DFT results

## Hf$_{3}$ZrCu$_{2}$ (P4mm)
r2SCAN results
bulk modulus: 124 GPa

## Nb$_{3}$Mn$_{7}$FeIn (P3m1)
r2SCAN results
mean Bader basin volume (Nb): 15.8 Å³
mean Bader basin volume (Mn): 13.4 Å³
mean Bader basin volume (Fe): 13.6 Å³
mean Bader basin volume (In): 18.7 Å³

## Ag$_{6}$Mo$_{2}$O$_{7}$ClF$_{3}$ (P3m1)
r2SCAN results
electron Frohlich coupling: 2.60
electron polaron binding: 86 meV
electron polaron mass: 1.4 m_e
hole Frohlich coupling: 4.02
hole polaron binding: 136 meV
hole polaron mass: 5.0 m_e

## Sr$_{2}$Bi$_{2}$O$_{5}$ (Pnma)
r2SCAN results
strongest infrared line: 522 cm-1
strongest infrared line's intensity: 1626 km/mol
total infrared intensity: 5554 km/mol
highest polar longitudinal frequency: 668 cm-1